Within r2SCAN with HSE06 band edges, oxygen incorporated on the fluorine sublattice in orthorhombic yttrium trifluoride (site 4c at 0.48 0.25 0.91) is found to have an unpaired electron number in the q = +1 state of 2, an unpaired electron number in the q = 0 state of 1 and an unpaired electron number in the q = -1 state of 0.00.
K2Pd4P3 (I-4m2, no. 119) was studied in r2SCAN, where its atomic volume equals 19 Å^3/atom.
BaInAu2Zn (I-4m2, no. 119) was studied in PBEsol, where its atomic volume equals 24 Å^3/atom.
the Zr3MoN4(100) surface (Pm-3m, no. 221) was studied in r2SCAN, where its E_surf equals 1.5 J/m2.